First-principles data

When potassium monoferrite (KFeO₂) [Pbca, no. 61] is calculated with optB88-vdW, the unit cell volume (64 atoms) is 982.4 Å³.

When CrMnSb2O8 [Cmmm] is calculated with DFT-r2SCAN, the unit cell volume (Z = 2) is 264.4 Å³.

We ran DFT-PBEsol on RhMo [P4/mmm, no. 123] and found that its unit cell volume (2 atoms) is 28.52 Å³.

When Cd₄SeTe₃ [I-42m, no. 121] is calculated with PET-OMAD-S (machine-learned potential), the unit cell volume is 522.2 Å³, the number of atoms in the cell is 16 and the volume per atom is 32.64 Å³.

When body-centered cubic gold is calculated with RPBE, the unit cell volume is 37.49 Å³ and the number of atoms in the cell is 2.

We ran DFT-HSE06 on Ir₉Nb₂Hf [P-3m1, no. 164] and found that its unit cell volume (12 atoms) is 177.4 Å³.

When CdPb₂S₃ [Immm, no. 71] is calculated with DFT-HSE06, the unit cell volume (12 atoms) is 293.9 Å³.

We ran r2SCAN+rVV10 on AgCuSe [Cmcm] and found that its unit cell volume (Z = 4) is 225.1 Å³.

When cubic KSF is calculated with MACE-MPA-0 (machine-learned potential), the unit cell volume (36 atoms) is 575.7 Å³.

When Cd₄TeSe₃ [P-43m, no. 215] is calculated with PET-OMAD-S (machine-learned potential), the unit cell volume is 236.8 Å³, the number of formula units Z is 1 and the volume per atom is 29.60 Å³.

We ran DFT (LDA) on Li3As [Pm-3n] and found that its unit cell volume is 111.0 Å³ and its number of formula units Z is 2.

When Ruddlesden-Popper Al₂La₂SrO₇ [I4/mmm, no. 139] is calculated with DFT-r2SCAN, the unit cell volume (24 atoms) is 289.7 Å³.